Computed values

At the r²SCAN with spin–orbit coupling level, BeCdSn2P4 (space group I-4) shows a thermoelectric power of the undoped crystal at 600 K of -209 μV/K and a thermoelectric power of the undoped crystal at 900 K of -89 μV/K.